Computed values

crystal & symmetry & system & theory & remark & result & expt. \\
\hline
copper(III) fluoride & R-3c, rhombohedral & - & r²SCAN+U+rVV10 & - & mass density 4.71 g/cc; formation energy with respect to competing phases -109 meV per atom & - \\
non-crystalline silicon aluminum calcium oxide (Al/(Si+Al+Ca) = 0.38, Ca/(Si+Al+Ca) = 0.21) & - & - & r²SCAN+rVV10 & a learned potential made the glass & ρ 2.75 g/cc & - \\
In$_2$Al$_5$P$_3$As$_4$ & R3m, rhombohedral & - & r2SCAN meta-GGA & - & mass density 3.850 g/cc; average nearest-neighbor distance 2.447 angstrom; a 4.037 angstrom; cell length c 69.41 angstrom; As-site bond length averaged over the 4 nearest neighbours 2.493 angstrom & - \\
amorphous Cu55Zr45 & - & - & r2SCAN meta-GGA & a learned potential made the glass & ρ 7.513 g/cc; mean number of nearest neighbours 12.067; avg. bond length 2.869 angstrom; formation energy per atom (E$_{form}$) -0.057 eV/atom & - \\
stannite CuZn$_2$GaSe$_4$ & I-42m, tetragonal & - & r²SCAN+rVV10 & - & mass density 5.48 g/cc; formation energy with respect to competing phases 4 meV per atom; atomization energy per atom 3.36 eV/atom & - \\
Co$_8$Ge & I4/mmm, tetragonal & - & DFT (PBEsol) & - & mass density 9.46 g/cc; formation energy with respect to competing phases 22 meV per atom; DOS at the Fermi level 0.99 per eV per atom & - \\
SrAu$_2$F$_8$ & P2/c, monoclinic & - & r²SCAN+rVV10 & - & mass density 6.34 g/cc; atomization energy per atom 3.59 eV/atom & - \\
non-crystalline tantalum titanium oxide (Ti/(Ta+Ti) = 0.13) & - & - & r²SCAN+rVV10 & a learned potential made the glass & ρ 7.23 g/cc & - \\
PrRu4Sb12 (praseodymium ruthenium antimonide) & #204 & - & r2SCAN meta-GGA & - & mass density 8.19 g/cc; formation energy with respect to competing phases -9 meV per atom; DOS at the Fermi level 0.49 per eV per atom & - \\
SnCd2Hg2Se5 & I-4m2 & - & r2SCAN meta-GGA & - & mass density 6.134 g/cc; average nearest-neighbor distance 2.692 angstrom; a 4.403 angstrom; cell length c 31.83 angstrom; Sn-site bond length averaged over the 4 nearest neighbours 2.902 angstrom & - \\
Rh$_2$B & Pnma, orthorhombic & - & r2SCAN meta-GGA & - & mass density 10.45 g/cc; formation energy with respect to competing phases 83 meV per atom; atomization energy per atom 5.92 eV/atom; DOS at the Fermi level 0.77 per eV per atom & - \\
non-crystalline Ge–Te–Se (29 at.% Ge, 33 at.% Te and 38 at.% Se) & - & - & r²SCAN+rVV10 & a learned potential made the glass & ρ 4.821 g/cc; E-modulus 17.327 GPa; mean number of nearest neighbours 2.603; avg. bond length 2.509 angstrom; formation energy per atom (E$_{form}$) -0.080 eV/atom & - \\
CoGaGe$_2$ & P2/c, monoclinic & - & r2SCAN meta-GGA & - & mass density 7.33 g/cc; formation energy with respect to competing phases 40 meV per atom; atomization energy per atom 3.89 eV/atom; DOS at the Fermi level 0.31 per eV per atom & - \\
Y$_{12}$Fe$_2$Ru$_3$Pb & Immm, orthorhombic & - & r2SCAN meta-GGA & - & mass density 6.08 g/cc; formation energy with respect to competing phases 50 meV per atom; atomization energy per atom 4.73 eV/atom; DOS at the Fermi level 0.80 per eV per atom & - \\
B1 strontium sulfide & - & - & r²SCAN+rVV10 & - & mass density 3.65 g/cc; formation energy with respect to competing phases -387 meV per atom; atomization energy per atom 5.00 eV/atom & density = 3.7 g/cm³ (NaCl type), cohesive energy = 910 kJ/mol, or 4.72 eV per atom (heats of formation) \\
BaPbNbVO$_6$ & F-43m, cubic & - & r2SCAN meta-GGA & - & mass density 7.49 g/cc; formation energy with respect to competing phases 50 meV per atom; atomization energy per atom 5.95 eV/atom; DOS at the Fermi level 0.20 per eV per atom & - \\
Ho3Pt2Al4 & P-6 & - & DFT (PBEsol) & - & mass density 9.43 g/cc; formation energy with respect to competing phases 18 meV per atom; DOS at the Fermi level 0.54 per eV per atom & - \\
MgNiFeRuO6 & R3 & - & r²SCAN+U & - & mass density 5.43 g/cc; formation energy with respect to competing phases 18 meV per atom & - \\
B2As & C2/m & - & r²SCAN+rVV10 & - & mass density 4.19 g/cc; formation energy with respect to competing phases 15 meV per atom; atomization energy per atom 5.37 eV/atom & - \\
La$_2$FeRhTe$_6$ & Cmcm, orthorhombic & - & r²SCAN+rVV10 & - & mass density 6.98 g/cc; formation energy with respect to competing phases 117 meV per atom; atomization energy per atom 4.43 eV/atom; DOS at the Fermi level 0.29 per eV per atom & - \\
V2CrMn & Fm-3m & - & r2SCAN meta-GGA & - & mass density 6.85 g/cc & - \\
a-Mg–Ti–Fe–Ni (54 at.% Mg, 21 at.% Ti, 18 at.% Fe and 7 at.% Ni) & - & - & r2SCAN meta-GGA & a learned potential made the glass; the alloy has partly unmixed & ρ 3.38 g/cc & - \\
Co$_3$FeSe$_4$ & Cm, monoclinic & - & r2SCAN meta-GGA & - & mass density 5.41 g/cc & - \\
BaMgAg$_2$Al & F222, orthorhombic & F222 ordered phase & r2SCAN meta-GGA & - & mass density 5.357 g/cc; average nearest-neighbor distance 2.859 angstrom; a 6.361 angstrom; unit-cell parameter b 12.26 angstrom; cell length c 19.29 angstrom & - \\